Calculated properties

Calculations on AlB5P5As (#6) (uniaxial strain ∥ [010]: -1%) with DFT (PBEsol) yield an average DOS within approximately ±0.4 eV of the Fermi level of 0.105 states/eV per atom, a strain energy of 0.887 meV atom⁻¹ and a stress along the uniaxial loading direction (positive for tension) of -2.057 GPa.
Calculations on Ir2TcW (#63) with r2SCAN meta-GGA yield a nearest-neighbour bond length d(Tc–Ir) of 2.70 Å and a nearest-neighbour bond length d(W–Ir) of 2.71 Å.
With r2SCAN+U, we obtain for MnLa2SrO6 (#2) a magnetic moment per atom of 0.00 μB per atom.
Calculations on WOsCsO6 (#74) with r2SCAN meta-GGA yield an average Bader charge of Cs of 0.92 e, an average Bader charge of Os of 2.46 e, an average Bader charge of W of 3.17 e and an average Bader charge of O of -1.09 e.